formula  space group  functional  percentage of the positive CTE contribution offset by negative-Grüneisen modes at 300 K (r2SCAN) [%]  r2SCAN full-QHA average linear CTE at 300 K [ppm/°C]  experiment
zincblende AlP  F-43m  r2SCAN  27  3.5  linear thermal expansion coefficient = 4.5 10⁻⁶/K (zinc blende)